DFT results

At the TPSS level, tetragonal Li₆O₂ClBr (P4/mmm, tetragonal) (-2% biaxial strain in the (001) plane) shows a computed smallest direct gap of 4.740 eV.
According to r2SCAN, monoclinic Tm₂Ag₄Zn₃ (C2/m, monoclinic) has a volume of 18 Å³ per atom.